Calculated properties

Within r2SCAN+rVV10, a Fe (110) coating on B-terminated aluminium diboride-type TiB2 (0001) is found to have a work of separation of 5.39 J/m², a work of adhesion (at most twice the metal's surface energy) of 5.39 J/m², a contact angle of 26 degrees and a spacing of 1.74 Å. Within r2SCAN, Rh5IrPt4 (P4/mmm) is found to have an elastic constant (C11) of 474 GPa, an elastic constant (C12) of 161 GPa, an elastic constant (C13) of 205 GPa, an elastic constant (C33) of 382 GPa, an elastic constant (C44) of 147 GPa and an elastic constant (C66) of 107 GPa. the cubic ScF3 (100)/monoclinic Al2O3 (100) interface was studied in r2SCAN+rVV10, where its work of separation equals 0.485 J/m², its shortest distance across equals 1.87 Å and its interface dipole equals -0.822 eV. Within r2SCAN, InAg3F6 (R-3c, No. 167) is found to have an electron Frohlich coupling of 3.20, an electron polaron binding of 110 meV, an electron polaron mass of 0.92 m_e and a mean longitudinal polar phonon of 33 meV. Within r2SCAN, SrSc4Pd5 (P4/mmm) is found to have a width of hyperbolic range of 0.00 eV and a mean interband ε2 from 800 to 2500 nm of 32. Within HSE06, BaPuBr4 (C2/c) is found to have a calculated band gap of 1.33 eV. Within r2SCAN, Ge2Sn4SiC (Amm2, No. 38) is found to have a density of 5.460 g/cm³, a mean distance to the nearest neighbour of 2.335 Å, a lattice constant a of 4.124 Å, a lattice constant b of 8.252 Å, a lattice constant c of 11.80 Å and a mean distance from Si to its 2 nearest neighbours of 2.508 Å. CoFe2 (I4/mmm, No. 139) (double counting: fixed, kelvin: 600) was studied in r2SCAN+DMFT at 600 K with a fixed double counting, paramagnetic, where its paramagnet's gap by DMFT equals 0.0 eV, its paramagnet's largest lasting local moment along one axis by DMFT equals 2.06 μB and its largest instantaneous local moment along one axis by DMFT equals 2.48 μB. Pt2Mg2Ge (C2/c, No. 15) was studied in r2SCAN, where its plasma frequency equals 4.63 eV, its rms Fermi velocity equals 6.22 ×10⁵ m/s, its resistivity times mean free path equals 16.1 ×10⁻¹⁶ Ω m², its lowest plasma frequency equals 3.48 eV, its highest plasma frequency equals 6.21 eV and its resistivity times mean free path along best axis equals 9.65 ×10⁻¹⁶ Ω m². Within r2SCAN, interstitial Pt diffusion in θ-aluminium oxide (C2/m, No. 12) (charge state 0) is found to have a migration barrier (along [0 1 0]) of 0.94 eV, a upper bound on the migration barrier (within the (2 0 -1) plane) of 3.02 eV and a upper bound on the migration barrier (in all three dimensions) of 3.46 eV. Within PBEsol, the (01-12) facet of PtGe64 (R-3m, No. 166) is found to have a surface energy of 0.94 J/m2. Within r2SCAN, TaSiC2 (Pmm2, No. 25) is found to have a lattice constant a of 2.587 Å, a lattice constant b of 2.897 Å, a lattice constant c of 6.181 Å, a density of 8.352 g/cm³ and a mean distance to the nearest neighbour of 1.823 Å.